Computed values

formula & space group & case & functional & remark & highest optical phonon frequency at Γ [cm^-1] \\
\hline
Ag$_2$CdI$_4$ & I-42m, No. 121 & +1.2% biaxial strain in the (100) plane & PET-OMat-S (machine-learned potential) & without LO-TO splitting & 132 \\
Rb3CeAc2S6 & C2/m & - & r2SCAN+rVV10 & without LO-TO splitting & 243 \\